crystal & symmetry & case & theory & mean isomer shift against Ru metal [mm/s] \\
\hline
Ga6RhRu5 & Immm & Mössbauer hyperfine parameters of 99Ru & DFT-r2SCAN & -0.60 \\